When Ba3ZrTi2O9 (space group P4mm, tetragonal) is calculated with DFT (PBEsol), the conventional cell volume is 200.2 Å³, the number of formula units Z is 1 and the volume per atom is 13.35 Å³.
We ran r2SCAN meta-GGA on SrMgCu4 (space group F-43m, cubic) and found that its conventional cell volume is 397.0 Å³ and its number of atoms in the cell is 24.
We ran DFT (PBEsol) on K2TiBr4I2 (space group C2/m, monoclinic) and found that its conventional cell volume is 595.7 Å³ and its number of formula units Z is 2.
We ran r2SCAN meta-GGA on AuIn2AsS2 (space group I-4m2, tetragonal) and found that its conventional cell volume is 306.7 Å³ and its number of formula units Z is 2.
We ran MACE-MPA-0 (machine-learned potential) on Cu8Ge (space group I4/mmm, tetragonal) and found that its conventional cell volume (18 atoms) is 221.9 Å³.
We ran DFT (PBEsol) on MnFeCu2Te4 (space group P-42m, tetragonal) and found that its conventional cell volume (Z = 1) is 187.4 Å³.
When ZnGaAlSe4 (space group I-4, tetragonal) is calculated with DFT (PBEsol), the conventional cell volume (Z = 2) is 329.2 Å³.
When Mg3Al8Si3P14 (space group P1, triclinic) is calculated with DFT (PBEsol), the conventional cell volume is 1152 Å³ and the number of formula units Z is 2.
When Ge3Si (space group P3m1) is calculated with r2SCAN meta-GGA, the conventional cell volume is 176.6 Å³, the number of formula units Z is 2 and the volume per atom is 22.07 Å³.
When Ni5SiAs (space group P4/mmm) is calculated with r2SCAN meta-GGA, the conventional cell volume is 80.99 Å³ and the number of atoms in the cell is 7.
When CaCd2P2 (space group P-3m1) is calculated with r2SCAN meta-GGA, the conventional cell volume (5 atoms) is 112.1 Å³ and the volume per atom is 22.42 Å³.
We ran DFT (PBEsol) on KPtP (space group Pnma, orthorhombic) and found that its conventional cell volume is 264.7 Å³ and its number of atoms in the cell is 12.